DFT results

Q: What does r2SCAN+U give for CoP3O9 (P-1)?
A: The Co 3d electron count per atom (filled states) is 6.7, the cobalt 3d band centre (filled states only, valence band top at zero) is -5.58 eV, the P 3p electron count per atom (filled states) is 1.1, the phosphorus 3p band centre (filled states only, valence band top at zero) is -6.29 eV, the O 2p electron count per atom (filled states) is 4.9 and the oxygen 2p band centre (filled states only, valence band top at zero) is -3.73 eV.

Q: What does DFT (r2SCAN) give for Sc3RhIn2GaGe2 (Amm2)?
A: The In 5p electron count per atom (filled states) is 2.3, the band center ε_5p − EF of occupied In states is -3.93 eV, the Ga 4s electron count per atom (filled states) is 1.1, the band center ε_4s − EF of occupied Ga states is -7.41 eV, the Ga 4p electron count per atom (filled states) is 2.3 and the band center ε_4p − EF of occupied Ga states is -4.03 eV.

Q: What does DFT (r2SCAN) give for Mg2MnPd8 (C2/m)?
A: The Mn 3d electron count per atom (filled states) is 5.4, the band center ε_3d − EF of occupied Mn states is -3.01 eV, the Pd 4d electron count per atom (filled states) is 9.5 and the band center ε_4d − EF of occupied Pd states is -2.53 eV.

Q: What does DFT (r2SCAN) give for NiMnTe6 (R-3)?
A: The Te 5p electron count per atom (filled states) is 4.2 and the band center ε_5p − EF of occupied Te states is -3.25 eV.

Q: What does DFT (r2SCAN) give for Ca2Ni3RhSb4 (P-4m2)?
A: The Sb 5p electron count per atom (filled states) is 3.8 and the band center ε_5p − EF of occupied Sb states is -3.77 eV.

Task: estimate the r2SCAN+U result for SrCoWO6 (C2).
Answer: Co 3d electron count per atom (filled states) 6.9, cobalt 3d band centre (filled states only, valence band top at zero) -3.24 eV, W 5d electron count per atom (filled states) 2.9, tungsten 5d band centre (filled states only, valence band top at zero) -4.18 eV, O 2p electron count per atom (filled states) 4.9 and oxygen 2p band centre (filled states only, valence band top at zero) -2.39 eV

Task: estimate the r2SCAN+U result for Cu3GaV4O14 (P1).
Answer: Cu 3d electron count per atom (filled states) 9.3, copper 3d band centre (filled states only, valence band top at zero) -3.77 eV, Ga 4s electron count per atom (filled states) 0.4, gallium 4s band centre (filled states only, valence band top at zero) -8.09 eV, Ga 4p electron count per atom (filled states) 0.7 and gallium 4p band centre (filled states only, valence band top at zero) -6.07 eV

Q: What does r2SCAN+rVV10 give for BaTaSe3 (P2_1/c)?
A: The Ba 5p electron count per atom (filled states) is 6.0, the barium 5p band centre (filled states only, valence band top at zero) is -13.48 eV, the Ta 5d electron count per atom (filled states) is 3.8, the Se 4p electron count per atom (filled states) is 4.8 and the selenium 4p band centre (filled states only, valence band top at zero) is -3.01 eV.

Q: What does DFT (r2SCAN) give for NiRh12Ir3 (P4/mmm)?
A: The Ni 3d electron count per atom (filled states) is 8.7, the band center ε_3d − EF of occupied Ni states is -2.11 eV, the Rh 4d electron count per atom (filled states) is 8.1, the band center ε_4d − EF of occupied Rh states is -3.21 eV, the Ir 5d electron count per atom (filled states) is 7.8 and the band center ε_5d − EF of occupied Ir states is -3.60 eV.

Task: estimate the DFT (r2SCAN) result for La5AuGe3 (P-62m).
Answer: La 5d electron count per atom (filled states) 2.1, band center ε_5d − EF of occupied La states -1.94 eV, La 4f electron count per atom (filled states) 0.2, band center ε_4f − EF of occupied La states -1.44 eV, Au 5d electron count per atom (filled states) 9.6 and band center ε_5d − EF of occupied Au states -5.10 eV

Q: What does DFT (r2SCAN) give for Sr2Ir3PdGe4 (P-4m2)?
A: The Ir 5d electron count per atom (filled states) is 8.2, the band center ε_5d − EF of occupied Ir states is -2.88 eV, the Pd 4d electron count per atom (filled states) is 9.3, the band center ε_4d − EF of occupied Pd states is -3.74 eV, the Ge 4s electron count per atom (filled states) is 1.5 and the band center ε_4s − EF of occupied Ge states is -9.24 eV.

Task: estimate the DFT (r2SCAN) result for Sc5NiIr4 (P4/mmm).
Answer: Sc 3d electron count per atom (filled states) 1.9, band center ε_3d − EF of occupied Sc states -2.79 eV, Ni 3d electron count per atom (filled states) 8.9, band center ε_3d − EF of occupied Ni states -2.07 eV, Ir 5d electron count per atom (filled states) 8.1 and band center ε_5d − EF of occupied Ir states -3.04 eV